Calculated properties

| compound | symmetry | case | theory | result |
|---|---|---|---|---|
| palladium aluminum telluride (PdAlTe₄) | C2/m | biaxially strained by -2.4% in the (001) plane | DFT-r2SCAN | maximum first-shell bond length around tellurium 2.787 angstrom |
| Ga2 Se1 Te2 | Imm2 | under 2 GPa | DFT-r2SCAN | maximum first-shell bond length around tellurium 2.647 angstrom; volume change -6.262 % |
| NbW2S4Te2 | Cm | at 4.5 GPa | r2SCAN+D3(BJ) | maximum first-shell bond length around tellurium 2.700 angstrom; volume change -7.633 % |
| CdZn3S3Te | Cm | +3% uniaxial strain along [100] | DFT-HSE06 | maximum first-shell bond length around tellurium 2.727 angstrom; ⟨ε_⊥⟩ -0.920 % |